Na2VS2F (space group C2/m), P = 4 GPa / DFT (r2SCAN) / DOS within ~0.4 eV of EF: 0.310 states/eV per atom / largest local magnetic moment (spin contribution): 1.599 μ_B
PtNi2Si3 (space group R3m), neutral Pt vacancy, 24 atoms per supercell / DFT (r2SCAN) / DOS within ~0.4 eV of EF: 0.385 states/eV per atom
Sc4RhZnGa2 (space group R-3m), neutral Zn on the Ga site, 32 atoms per supercell / hybrid DFT (HSE06) / DOS within ~0.4 eV of EF: 0.389 states/eV per atom
Fe2NiPd (space group C2/m) / DFT (r2SCAN) / DOS within ~0.4 eV of EF: 0.614 states/eV per atom / spin polarization near the Fermi level: -58.91 % / largest local magnetic moment (spin contribution): 3.115 μ_B
La4Pd3Rh (space group P-1), P1 configuration, 25% heteroatomic pairs / hybrid DFT (HSE06) / DOS within ~0.4 eV of EF: 0.592 states/eV per atom
NbWS3Se (space group P1) / rev-vdW-DF2 / DOS within ~0.4 eV of EF: 0.486 states/eV per atom
HfTi4S4Se6 (space group P3m1), -2.4% [1-100] uniaxial strain / optB88-vdW / DOS within ~0.4 eV of EF: 0.332 states/eV per atom
Ca3Pt2Ga9 (space group C2/m), neutral Ca on the Pt site, 28 atoms per supercell / optPBE-vdW / DOS within ~0.4 eV of EF: 0.288 states/eV per atom
VCo4Al5 (space group P4/mmm), neutral Co vacancy (site 2 of 2), 40-atom cell / DFT (PBEsol) / DOS within ~0.4 eV of EF: 0.523 states/eV per atom
Ta2TiWCo8 (space group P-4m2), P = 4 GPa / DFT-LDA / DOS within ~0.4 eV of EF: 1.563 states/eV per atom / spin polarization near the Fermi level: -4.92 % / largest local magnetic moment (spin contribution): 0.189 μ_B
TbMn2Si2 (space group I4/mmm) / DFT (r2SCAN) (remark: not the ground state; doubtful: the cell isn't fully relaxed) / DOS within ~0.4 eV of EF: 1.036 states/eV per atom / spin polarization near the Fermi level: -60.11 % / largest local magnetic moment (spin contribution): 5.998 μ_B; vs experiment: ordered moment = 9 μB (for Tb)
PtAu5 (space group P4/mmm) / DFT (PBEsol) / DOS within ~0.4 eV of EF: 0.388 states/eV per atom
Hf5Se9Te (space group P3m1), (0001) plane strained biaxially by -2% / TM / DOS within ~0.4 eV of EF: 0.150 states/eV per atom
Ca2Ir3AuGe4 (space group P-4m2), neutral Ca vacancy, 40 atoms per supercell / DFT (PBEsol) / DOS within ~0.4 eV of EF: 0.554 states/eV per atom
Hf4Co7Ge6 (space group Im-3m), Ta on the Hf site, 1/8 substitution / TM / DOS within ~0.4 eV of EF: 0.584 states/eV per atom
NiPtBi2O8 (space group P2/m), neutral Ni on the Bi site, 24 atoms per supercell / DFT (r2SCAN) / DOS within ~0.4 eV of EF: 0.406 states/eV per atom / spin polarization near the Fermi level: -13.24 % / largest local magnetic moment (spin contribution): 1.443 μ_B
phi-AgIn2 (space group I4/mcm) / v2-sregTM (remark: doubtful) / DOS within ~0.4 eV of EF: 0.365 states/eV per atom
Ta2TiC3 (space group P-3m1) / hybrid DFT (HSE06) / DOS within ~0.4 eV of EF: 0.254 states/eV per atom
ScZrNi2 (space group Fm-3m), neutral Sc-on-Ni antisite, 32-atom cell / DFT (r2SCAN) / DOS within ~0.4 eV of EF: 0.891 states/eV per atom
CoNiAs (space group Pnma) / DFT (PBEsol) / DOS within ~0.4 eV of EF: 0.614 states/eV per atom / Hill shear modulus: 59.80 GPa / isotropic Young's modulus in the Voigt–Reuss–Hill (VRH) scheme: 163.3 GPa / VRH Poisson's ratio: 0.365 / longitudinal acoustic velocity (polycrystalline average): 5.587 km/s / transverse sound velocity vt of the polycrystalline aggregate: 2.573 km/s
TaTi5C4Si2 (space group P-3m1), neutral Si vacancy, 48 atoms per supercell / r2SCAN+SOC / DOS within ~0.4 eV of EF: 0.362 states/eV per atom
Sc3ZrO6 (space group P2_1/m) / DFT (PBEsol) / DOS within ~0.4 eV of EF: 0.120 states/eV per atom
V (space group Pm-3n) / LDA (VWN) / DOS within ~0.4 eV of EF: 1.463 states/eV per atom
Sr3RhN3 (space group P6_3/m), neutral N vacancy, 28 atoms per supercell / TM / DOS within ~0.4 eV of EF: 0.638 states/eV per atom